Simulation summary

cadmium diarsenide (CdAs2) (space group I4122) was studied in r2SCAN+rVV10 (remark: without LO-TO splitting), where its maximum zone-center phonon frequency (no LO-TO splitting) equals 258 cm-1.
Within r2SCAN+rVV10, Fm-3m Pt(111) on R-3c GaF3(0001) (remark: this method failed a lab check: work of separation) is found to have a work of separation W_sep of 0.971 J/m².